Calculated properties

1. tetragonal Mn$_3$Pd$_{12}$Pt (P4/mmm): r2SCAN rigidity modulus 60.7 GPa, Young's modulus 163 GPa, Poisson's ratio ν 0.34, density 11.4 g/cm^3, B 173 GPa, universal anisotropy factor A$_U$ 1.1
2. rhombohedral Mn$_3$Ru$_4$Ir$_9$ (R$\bar{3}$m): r2SCAN rigidity modulus 186 GPa, Young's modulus 460 GPa
3. monoclinic SrCa$_6$Ir (C2/c): r2SCAN rigidity modulus 9.6 GPa, Young's modulus 24.0 GPa, Poisson's ratio ν 0.26, density 2.66 g/cm^3, B 16.4 GPa, universal anisotropy factor A$_U$ 0.36
4. ZnAlAsS (R3m): r2SCAN+rVV10 rigidity modulus 40 GPa, Young's modulus 102 GPa
5. monoclinic Ti$_2$CuSi$_2$ (C2/m): r2SCAN rigidity modulus 86.6 GPa, Young's modulus 220 GPa, Poisson's ratio ν 0.27, density 5.06 g/cm^3, B 158 GPa, universal anisotropy factor A$_U$ 0.47
6. Nd3Lu3CrSbTe (P-6): PBEsol rigidity modulus 37 GPa, Young's modulus 92 GPa
7. trigonal ZnTiWO$_6$ (P$\bar{3}$1c): r2SCAN rigidity modulus 64.2 GPa, Young's modulus 169 GPa, Poisson's ratio ν 0.32, density 6.66 g/cm^3, B 146 GPa, universal anisotropy factor A$_U$ 1.2
8. full-Heusler Co$_2$MnAl: r2SCAN rigidity modulus 118 GPa, Young's modulus 296 GPa, Poisson's ratio ν 0.25, density 7.31 g/cm^3, B 198 GPa, universal anisotropy factor A$_U$ 1.0
9. rhombohedral Rh$_4$Pd$_3$ (R$\bar{3}$m): PBEsol rigidity modulus 108 GPa, Young's modulus 284 GPa
10. tetragonal Sr$_8$AuAs$_5$ (I$\bar{4}$): r2SCAN+rVV10 rigidity modulus 24.5 GPa, Young's modulus 60.9 GPa, Poisson's ratio ν 0.24, density 5.03 g/cm^3, B 39.4 GPa, universal anisotropy factor A$_U$ 0.43
11. Zr6PtGa (Pm-3): r2SCAN rigidity modulus 45.0 GPa, Young's modulus 120 GPa, Poisson's ratio ν 0.33, density 8.27 g/cm^3, B 117 GPa, universal anisotropy factor A$_U$ 0.45
12. trigonal Ba$_2$Ni$_3$CuSi$_2$ (P3m1): r2SCAN rigidity modulus 31.0 GPa, Young's modulus 82.1 GPa, Poisson's ratio ν 0.32, density 5.90 g/cm^3, B 74.9 GPa, universal anisotropy factor A$_U$ 3.1